Crystal, Symmetry, Case, Functional, Remark, Result
ordered MgTe0.5S0.5, "P3m1, trigonal", hydrogen interstitial, DFT-HSE06, -, ε(1+/1-) − E_v 1.25 eV; E_c − ε(1+/1-) 1.15 eV
RhTe6I3, "R-3c, rhombohedral", oxygen at the iodine position, r2SCAN+rVV10 with HSE06 band edges, further charges may be stable, ε(0/1-) − E_v 0.39 eV; E_c − ε(0/1-) 1.04 eV
wurtzite-stannite Cu2CdGeS4, Pmn21, Li on Cd's site, DFT-HSE06, -, ε(0/1-) − E_v 0.09 eV; E_c − ε(0/1-) 1.59 eV
ordered Mg0.25Hg0.25Cd0.5Se, "I-42m, tetragonal", lanthanum at the mercury position, r2SCAN+rVV10 with HSE06 band edges, -, ε(1+/0) − E_v 1.59 eV; E_c − ε(1+/0) 0.01 eV
amorphous O0.6667Ti0.3333, -, "holes trapped by the film itself, mean of the individual site values", DFT-r2SCAN, the same calculation in HSE06 failed its lab check; a learned potential made the glass, ε(2+/1+) − E_v 1.22 eV; ε(1+/0) − E_v 0.43 eV; ε(2+/0) − E_v 0.83 eV
orthorhombic SrSnO3, "Pnma, orthorhombic", "nitrogen at the oxygen position, Wyckoff position 8d at (0.22, 0.54, 0.72)", DFT-HSE06, -, ε(1+/0) − E_v 1.29 eV; E_c − ε(1+/0) 2.24 eV; ε(0/1-) − E_v 2.35 eV; E_c − ε(0/1-) 1.18 eV
wurtzite AlAs, P63mc, Si on Al's site, DFT-HSE06, further charges may be stable, ε(1+/1-) − E_v 2.08 eV; E_c − ε(1+/1-) 0.32 eV
amorphous O0.4545Hf0.1818Si0.1818N0.1818, -, "carbon at the oxygen position, mean of the individual site values", DFT-r2SCAN, the same calculation in HSE06 failed its lab check in oxides; a learned potential made the glass, ε(2+/1+) − E_v 1.20 eV; ε(1+/0) − E_v 1.45 eV; ε(0/1-) − E_v 1.34 eV; ε(1-/2-) − E_v 1.91 eV; ε(2+/0) − E_v 1.32 eV; ε(1+/1-) − E_v 1.40 eV
SrCa2O3, P-3m1, "O vacancy, site 1b at 0 0 0.5", r2SCAN with HSE06 band edges, further charges may be stable, ε(2+/1+) − E_v 2.27 eV; E_c − ε(2+/1+) 2.73 eV; ε(1+/0) − E_v 3.93 eV; E_c − ε(1+/0) 1.08 eV
monoclinic Ga2O3, -, defect pair of a gallium vacancy and a hydrogen interstitial, PBE0, v_Ga–H_i(+2) can rearrange into a lower defect; the host may rearrange around v_Ga–H_i(+2); the host may rearrange around v_Ga–H_i(+1); v_Ga–H_i can rearrange into a lower defect, ε(2+/1+) − E_v 1.34 eV
chalcopyrite MgSnAs2, -, iron at the tin position, r2SCAN+rVV10 with HSE06 band edges, -, ε(0/1-) − E_v 0.25 eV; E_c − ε(0/1-) 1.05 eV
monoclinic HfO2, "P2_1/c, monoclinic", defect pair of sulfur at the oxygen position and silicon at the hafnium position, DFT-HSE06, the host may rearrange around S_O–Si_Hf(+8); S_O–Si_Hf(+8) may not be converged; S_O–Si_Hf(+4) has rearranged away from the named sites; a level of S_O–Si_Hf may be missing, ε(8+/4+) − E_v 0.66 eV; E_c − ε(8+/4+) 5.02 eV
Hf2ON2, "I4/mmm, tetragonal", native hafnium interstitial, DFT-HSE06, further charges may be stable, ε(1+/0) − E_v 2.99 eV; E_c − ε(1+/0) 0.04 eV
witherite (BaCO3), Pnma, "Cl on O's site, site 4c at 0.09 0.25 0.6", r2SCAN with HSE06 band edges, -, ε(1+/0) − E_v 2.94 eV; E_c − ε(1+/0) 3.34 eV; ε(0/1-) − E_v 3.67 eV; E_c − ε(0/1-) 2.60 eV
Ba2Zr7O16, R-3, "Nb on Zr's site, site 3a at 0 0 0", DFT-HSE06, -, ε(1+/0) − E_v 4.21 eV; E_c − ε(1+/0) 1.21 eV; ε(0/1-) − E_v 4.67 eV; E_c − ε(0/1-) 0.75 eV; ε(1-/2-) − E_v 5.23 eV; E_c − ε(1-/2-) 0.19 eV
wurtz-stannite AgCd2GaS4, -, silver antisite on the cadmium site, DFT-HSE06, -, ε(0/1-) − E_v 0.49 eV; E_c − ε(0/1-) 1.73 eV
GaN, -, defect pair of carbon at the gallium position and manganese at the gallium position, DFT-HSE06, -, ε(3+/2+) − E_v 0.47 eV; E_c − ε(3+/2+) 2.72 eV; ε(2+/1+) − E_v 0.70 eV; E_c − ε(2+/1+) 2.49 eV; ε(1+/0) − E_v 1.16 eV; E_c − ε(1+/0) 2.03 eV
Mg2Mo3O8, "P6_3mc, hexagonal", "oxygen vacancy, on the 2a site, fractional coordinates 0, 0, 0.08", DD-RSH-CAM, further charges may be stable, ε(1+/0) − E_v 1.19 eV; E_c − ε(1+/0) 1.09 eV
CaAcAgTe3, "P2_1/m, monoclinic", silver vacancy, DFT-HSE06, further charges may be stable, ε(0/1-) − E_v 0.04 eV; E_c − ε(0/1-) 1.44 eV
ordered PbZr0.4Ti0.6O3, "Pmm2, orthorhombic", "titanium vacancy, 2h position, fractional coordinates 0.5, 0.31, 0.45", r2SCAN with HSE06 band edges, -, ε(1+/0) − E_v 0.45 eV; E_c − ε(1+/0) 2.90 eV; ε(0/4-) − E_v 0.64 eV; E_c − ε(0/4-) 2.72 eV
Ba3(AsO4)2, "R-3m, rhombohedral", "oxygen vacancy, 18h position, fractional coordinates 0.16, 0.84, 0.57", DD-RSH-CAM, further charges may be stable, ε(2+/0) − E_v 4.01 eV; E_c − ε(2+/0) 4.30 eV
BaSi2P2, P42mc, S on P's site, DD-RSH-CAM, further charges may be stable, ε(1+/1-) − E_v 1.28 eV; E_c − ε(1+/1-) 0.04 eV
SiS2, "P2_1/c, monoclinic", "silicon antisite on the sulfur site, on the 4e position, fractional coordinates 0.23, 0.61, 0.51", r2SCAN+rVV10 with HSE06 band edges, further charges may be stable, ε(4+/3+) − E_v 0.01 eV; E_c − ε(4+/3+) 4.07 eV; ε(3+/2+) − E_v 0.27 eV; E_c − ε(3+/2+) 3.81 eV; ε(2+/1+) − E_v 0.67 eV; E_c − ε(2+/1+) 3.42 eV
AgCuHgSiSe4, I-4, P on Si's site, r2SCAN with HSE06 band edges, -, ε(1+/0) − E_v 0.84 eV; E_c − ε(1+/0) 0.01 eV